Gd2Y3P4 (R-3m, no. 166) by r²SCAN+rVV10 -> volume of the conventional unit cell (hexagonal axes, 27 atoms) 671.2 Å³, volume per atom 24.86 Å³
Ti2Pd3 (C2/m, no. 12) by SOGGA -> volume of the conventional unit cell (10 atoms) 147.5 Å³
Y2Au6Al (C2/m, no. 12) by SG4 -> volume of the conventional unit cell 350.2 Å³, number of atoms in the cell 18, volume per atom 19.46 Å³
CdZnSeTe (R3m) by DFT (PBE) -> volume of the conventional unit cell (hexagonal axes) 282.4 Å³, number of formula units Z 3, volume per atom 23.53 Å³
AlB2N3 (Cm, no. 8) by r²SCAN+rVV10 -> volume of the conventional unit cell 218.7 Å³, number of atoms in the cell 24
Sc2GeTe4 (C2/m, no. 12) by r²SCAN+rVV10 -> volume of the conventional unit cell 412.6 Å³, number of atoms in the cell 14
Co2Al2Si (P-3m1, no. 164) by mBEEF -> volume of the conventional unit cell (5 atoms) 62.37 Å³
CdGaAsSe (R3m, no. 160) by r²SCAN+rVV10 -> volume of the conventional unit cell (hexagonal axes) 301.8 Å³, number of formula units Z 3